Bi2CuF12 [P-1, no. 2] by r²SCAN+rVV10 => phonon contribution to the entropy (T = 50 K) 45 J/(mol K), phonon contribution to the entropy (T = 100 K) 132 J/(mol K), phonon contribution to the entropy (T = 200 K) 288 J/(mol K), phonon contribution to the entropy (T = 298 K) 405 J/(mol K), phonon contribution to the entropy (T = 600 K) 642 J/(mol K), phonon contribution to the entropy (T = 1000 K) 828 J/(mol K)
Ca6Ir7Al16 [Fm-3m, no. 225] by r²SCAN => E_hull 0.0 meV per atom, atomization energy per atom 4.95 eV per atom, electronic DOS g(EF) 0.27 per eV per atom, band value of the electronic specific heat coefficient 18.6 mJ/(mol K²), D_calc 6.69 g/cm3, SOC-corrected formation energy -0.814 eV per atom
ZrSe2 (zirconium(IV) selenide) [P2_1/m, no. 11] by r²SCAN => phonon contribution to the entropy (T = 50 K) 11.1 J/(mol K), phonon contribution to the entropy (T = 100 K) 36.6 J/(mol K), phonon contribution to the entropy (T = 200 K) 78.3 J/(mol K), phonon contribution to the entropy (T = 298 K) 105.9 J/(mol K), phonon contribution to the entropy (T = 600 K) 156.9 J/(mol K), phonon contribution to the entropy (T = 1000 K) 194.7 J/(mol K)
Y3MgZn2 [P4/mmm] by r²SCAN => E_hull 1 meV per atom, atomization energy per atom 3.13 eV per atom, electronic DOS g(EF) 0.82 per eV per atom, band value of the electronic specific heat coefficient 11.64 mJ/(mol K²), D_calc 4.80 g/cm3